Compound & Space group & Method & Result \\
\hline
A15 Nb3Au & - & DFT-PBEsol & volume of the unit cell 138.3 Å³; number of atoms in the cell 8 \\
CuAg2 & No. 139 & DFT-r2SCAN & cell volume (18 atoms) 276.5 Å³ \\
Na4CoO4 & P212121 & DFT-r2SCAN & cell volume 457.9 Å³; number of formula units Z 4 \\
SrAg2Te2 & I4/mmm & DFT-HSE06 & volume of the unit cell 279.8 Å³; number of atoms in the cell 10 \\